DFT results

With HSE06, we obtain for intermetallic Ni₂In in Fd3̄m (on the lattice of Cu2In) (remark: doubtful: the run may have ended in a false, metastable or unconverged electronic or spin state) a min. optical phonon freq. at Γ (imag. as negative) of 110.3 cm⁻¹.
Calculations on In5Zn in Cmmm with MACE-MPA-0 (machine-learned potential) (remark: doubtful: it relaxed to a cell whose proportions differ from the given one's by over 8%) yield a min. optical phonon freq. at Γ (imag. as negative) of 31.05 cm⁻¹.
Calculations on Cu₂TeBr₆ in R3̄ (+2.4% uniaxial strain along [1-100]) with r²SCAN+D3(BJ) yield a min. optical phonon freq. at Γ (imag. as negative) of 44.42 cm⁻¹.
Calculations on SrLu₂S₂H₄ in I4/mmm (+0.5% uniaxial strain along [100]) with CHGNet 0.3.0 (machine-learned potential) yield a min. optical phonon freq. at Γ (imag. as negative) of -135.3 cm⁻¹.
With r2SCAN, we obtain for calcium iridium ruthenium silicide (CaIrRuSi₂) in I4̄m2 (on the lattice of CaIrRuGe2) a min. optical phonon freq. at Γ (imag. as negative) of 146.3 cm⁻¹.
Calculations on intermetallic WCoPt in Imm2 (+2% uniaxial strain along [010], other dimensions held) with r2SCAN yield a min. optical phonon freq. at Γ (imag. as negative) of 113.0 cm⁻¹.
Calculations on SrHOCl in P63mc with PBEsol yield a min. optical phonon freq. at Γ (imag. as negative) of 43.19 cm⁻¹, an average ε_∞ of 2.854, a static refractive index n(0) averaged over directions of 1.689 and a refractive index difference n_e − n_o of -0.023.
With PET-OMAD-S (machine-learned potential), we obtain for ordered In₀.₇₅Ga₀.₂₅Sb in P4̄m2 a min. optical phonon freq. at Γ (imag. as negative) of 38.51 cm⁻¹.
Calculations on H₈NC₃Cl in P2₁/c (+1.2% uniaxial strain along [010]) with r²SCAN+D3(BJ)-ATM yield a min. optical phonon freq. at Γ (imag. as negative) of 32.49 cm⁻¹, an average ε_∞ of 2.487 and a static refractive index n(0) averaged over directions of 1.577.
Calculations on LiO₂Cl in C2/c with PBEsol yield a min. optical phonon freq. at Γ (imag. as negative) of 98.11 cm⁻¹, an average ε_∞ of 3.285 and a static refractive index n(0) averaged over directions of 1.812.
Calculations on NaAlGeO₄ in I4̄ with r2SCAN yield a min. optical phonon freq. at Γ (imag. as negative) of 128.0 cm⁻¹, an average ε_∞ of 2.501, a static refractive index n(0) averaged over directions of 1.581 and a refractive index difference n_e − n_o of 0.012.
Calculations on ZrSi₂O₆ in P3̄1m with PET-MAD-S 1.6 (machine-learned potential) yield a min. optical phonon freq. at Γ (imag. as negative) of 206.8 cm⁻¹, a direction-averaged lattice contribution to the thermal conductivity at 300 K of 19.16 W/(m·K), a phonon thermal conductivity perpendicular to the c-axis at 300 K of 21.29 W/(m·K), a lattice thermal conductivity κ_L along c at 300 K of 14.92 W/(m·K) and a lattice thermal conductivity (κ_xx + κ_yy + κ_zz)/3 at 300 K with one isotope per element of 19.70 W/(m·K).
Calculations on SrCa5O6 in C2/m (-1% biaxial strain in the (001) plane) with PBEsol yield a min. optical phonon freq. at Γ (imag. as negative) of 154.3 cm⁻¹, an average ε_∞ of 3.873 and a static refractive index n(0) averaged over directions of 1.968.
With PBEsol, we obtain for intermetallic MgLa₂Y in I4̄m2 a min. optical phonon freq. at Γ (imag. as negative) of 46.78 cm⁻¹.
Calculations on potassium indium sulfide (KInS₂) in P3m1 with AM05 yield a min. optical phonon freq. at Γ (imag. as negative) of 66.16 cm⁻¹.
With r2SCAN, we obtain for intermetallic NiIn₂ in Fm3̄m (+2% biaxial strain in the (001) plane) a min. optical phonon freq. at Γ (imag. as negative) of 125.2 cm⁻¹.
Calculations on calcium metagermanate perovskite in Pnma (-2.25% biaxial strain in the (100) plane) with PBEsol yield a min. optical phonon freq. at Γ (imag. as negative) of 147.0 cm⁻¹, an average ε_∞ of 4.453 and a static refractive index n(0) averaged over directions of 2.110.
Calculations on In₆NP₅ in P3m1 with PET-MAD-S 1.6 (machine-learned potential) yield a min. optical phonon freq. at Γ (imag. as negative) of 34.21 cm⁻¹.
Calculations on Sr8RuPtO12 in R-3 with MACE-MPA-0 (machine-learned potential) yield a min. optical phonon freq. at Γ (imag. as negative) of 74.23 cm⁻¹.
Calculations on SrCaTi2SnO8 in Cm with PBEsol yield a min. optical phonon freq. at Γ (imag. as negative) of 44.86 cm⁻¹.
Calculations on intermetallic TaVGa in Imma with r2SCAN yield a min. optical phonon freq. at Γ (imag. as negative) of 111.7 cm⁻¹.
Calculations on silver antimonide (Ag₂Sb) in Fm3̄m with PBEsol yield a min. optical phonon freq. at Γ (imag. as negative) of 88.09 cm⁻¹.
Calculations on carbon dioxide in C2/c with optB88-vdW yield a min. optical phonon freq. at Γ (imag. as negative) of -33.12 cm⁻¹.
Calculations on C₄H₅BrAtN₃ in P1̄ with PET-MAD-S 1.6+D3(BJ) (machine-learned potential) yield a min. optical phonon freq. at Γ (imag. as negative) of 29.42 cm⁻¹.